Compound & Space group & Functional & Energy above the convex hull [meV atom⁻¹] & Calculated density [g/cc] \\
\hline
CaTiV(PO$_{4}$)$_{3}$ & No. 9 & r2SCAN+U & 0.0 & 3.05 \\